Simulation summary

r2SCAN+rVV10 gives orthorhombic ordered Cs₀.₂₅K₀.₇₅MgF₃ (space group Cmcm) a shear modulus μ of 40 GPa and a Young's modulus E of 101 GPa.

DFT (r2SCAN) predicts that LaSnO (space group P4/nmm) has a shear modulus μ of 29 GPa and a Young's modulus E of 76 GPa.

DFT (r2SCAN) gives tetragonal CoFeTi₆ (space group I4/mmm) a shear modulus μ of 63.4 GPa, a Young's modulus E of 162 GPa, a Poisson's coefficient ν of 0.28, a D_calc of 5.49 g/cm³, a bulk modulus under hydrostatic loading of 123 GPa and a universal elastic anisotropy (AU) of 0.36.

r2SCAN+rVV10 predicts that monoclinic Dy₂Se₆Tb₃ (space group C2/m) has a shear modulus μ of 44 GPa and a Young's modulus E of 109 GPa.